{"formula": "PbTiO3", "sg": "Cmcm", "xc": "r2SCAN+rVV10", "cell volume V [Å³]": 488.4, "number of atoms in the cell": 40, "volume per atom [Å³]": 12.21}
{"formula": "Os9Re", "sg": "R3m, No. 160", "xc": "r²SCAN", "volume of the unit cell (hexagonal axes, 30 atoms) [Å³]": 422.7, "volume per atom [Å³]": 14.09}